r2SCAN meta-GGA run on CdCr2SeS3 (Imm2, #44) finished: volume of the conventional unit cell = 564.8 Å³, number of atoms in the cell = 28
PET-OMat-S (machine-learned potential) run on Sb4Bi3I3 (C2/m, #12) finished: unit cell volume (20 atoms) = 756.5 Å³, volume per atom = 37.83 Å³
r2SCAN meta-GGA run on EuCmO4 (R-3m) finished: unit cell volume (hexagonal axes, 18 atoms) = 237.4 Å³
GGA-PBEsol run on Mn2Pt3Zn (P-3m1, #164) (remark: not the ground state) finished: unit cell volume (Z = 2) = 171.2 Å³